{"compound": "tetragonal PbB2Se4", "space_group": "I422", "method": "r2SCAN", "remark": "doubtful", "mean electron effective mass [m_e]": 0.40}
{"compound": "GaPSb (Sb fraction 0.5)/AlP heterojunction, pseudomorphic on GaAs(001)", "method": "HSE06 + spin-orbit coupling", "electron barrier from the first layer into the second [eV]": -0.688, "hole barrier from the first layer into the second [eV]": 1.32, "calculated first layer's gap [eV]": 1.25, "calculated second layer's gap [eV]": 1.89}